Task: estimate the r²SCAN+D4 result for triclinic Ga2(C8H22N2)(PO4)2F2 (space group No. 2) (NM calculation).
Answer: formation energy from the elements -0.91 eV atom⁻¹

Q: What does HISS give for CrB-type YSi?
A: The theoretical band gap is 0.00 eV.
Measurements on it find a band gap of 0 eV (metallic, no gap).